Simulation summary

| crystal | space group | functional | remark | magnetic moment [μB per formula unit] |
|---|---|---|---|---|
| CaNi₃₅Zn₄₄ | P1̄, triclinic | DFT-r2SCAN | - | 0.00 |
| ScAgV₂O₆ | I4̄2m, tetragonal | DFT-PBEsol | another spin order may be lower | 1.95 |
| KInSe₂ | I4/mcm, tetragonal | DFT-r2SCAN | - | 0.00 |
| Sc₄TiMnPt₆ | P3̄m1, trigonal | BEEF-vdW | another spin order may be lower | 3.65 |
| Li₄ZnFeO₆ | C2, monoclinic | r2SCAN+U | - | 0.00 |
| MnPtNi₂ | P4/mmm, tetragonal | optB88-vdW | - | 4.51 |
| BiSc4Te3 | P63/mmc | DFT-r2SCAN | - | 0.00 |
| Ge3Te4 | C2/m | HSEsol | - | 0.00 |
| Mn3PtN | P-4m2 | DFT-r2SCAN | - | 0.00 |
| YMnRh₂ | Pmmm, orthorhombic | DFT-PBEsol | - | 0.00 |
| Ti₆Al₂C | Fm3̄m, cubic | rev-vdW-DF2 | - | 1.85 |
| vanadium dioxide(R) | - | DFT-PBEsol | - | 0.99 |